Calculated properties

r²SCAN gives MoSi2-type FeAl2 a total spin moment of 0.00 μB per formula unit.
PBE gives VOF2 (Fdd2, #43) a total spin moment of 1.0 μB per formula unit.